First-principles data

C46H26Cl6 (P-1) was studied in r2SCAN+rVV10, where its m*_DOS (electrons) equals 2.4 m_e, its effective conduction band density of states (300 K) equals 9.4e+19 per cm³, its energy of the next conduction band above the lowest one equals 1.90 eV, its effective mass (holes) equals 0.24 m_e, its effective hole mass for density of states calculations equals 2.8 m_e and its effective valence band density of states (300 K) equals 1.2e+20 per cm³.